Calculated properties

| Compound | Symmetry | Functional | Energy of formation [eV per atom] |
|---|---|---|---|
| CaCoSiN | P4/nmm | r²SCAN | -0.91 |
| ordered Li2HfW0.125Mo0.875O6 | P1 | r²SCAN+U | -2.71 |